Calculated properties

Ti2ON (space group No. 123) by GGA-PBE -> net magnetisation per formula unit 0.00 μ_B
LuCu6N8 (space group Fm-3m) by optB86b-vdW (remark: doubtful: the run may have ended in a false, metastable or unconverged electronic or spin state) -> net magnetisation per formula unit 0.00 μ_B
LiSr2Ag (space group No. 225) by r²SCAN -> net magnetisation per formula unit 0.00 μ_B
NaMn3O6 (space group No. 63) by r²SCAN (remark: the magnetic order is undecided) -> net magnetisation per formula unit 0.00 μ_B
Ce8Pt2ZrO20 (space group No. 12) by r²SCAN+U -> net magnetisation per formula unit 0.00 μ_B
Li2TaVO6 (space group No. 146) by r²SCAN -> net magnetisation per formula unit 0.00 μ_B
Fe5Co4Pt (space group No. 123) by r²SCAN (remark: another spin order may be lower) -> net magnetisation per formula unit 22.65 μ_B
FePtNi (space group No. 107) by HSE (remark: doubtful: it relaxed to a cell whose proportions differ from the given one's by over 8%; another spin order may be lower) -> net magnetisation per formula unit 4.67 μ_B